Calculated properties

According to DFT (r2SCAN), Y₂Ti₄O₁₁ [C2/c, No. 15] has a constant-volume specific heat (Cv, 298 K) of 0.579 kJ/(kg K).